{"compound": "BaCu5Au7", "space_group": "Imm2", "method": "r²SCAN", "principal component of the electric field gradient at the barium site [×10²¹ V/m²]": -1.40, "asymmetry parameter of the electric field gradient at Ba": 0.98, "magnitude of the Ba quadrupole coupling constant [MHz]": 8.00, "max. NQR freq. (Ba) [MHz]": 4.59}
{"compound": "La2GaN3", "space_group": "C2/c", "method": "r²SCAN", "principal component of the electric field gradient at the gallium site [×10²¹ V/m²]": 2.47, "asymmetry parameter of the electric field gradient at Ga": 0.57, "magnitude of the Ga quadrupole coupling constant [MHz]": 10.2, "max. NQR freq. (Ga) [MHz]": 5.37}
{"compound": "Pt5Sn", "space_group": "C2/m", "method": "r²SCAN", "principal component of the electric field gradient at the tin site [×10²¹ V/m²]": -3.79, "asymmetry parameter of the electric field gradient at Sn": 0.68}
{"compound": "KBaFeO3", "space_group": "Cmce", "method": "r²SCAN+U", "principal component of the electric field gradient at the potassium site [×10²¹ V/m²]": 1.15, "asymmetry parameter of the electric field gradient at K": 0.33, "magnitude of the K quadrupole coupling constant [MHz]": 1.67, "max. NQR freq. (K) [MHz]": 0.852, "principal component of the electric field gradient at the barium site [×10²¹ V/m²]": 7.35, "asymmetry parameter of the electric field gradient at Ba": 0.81}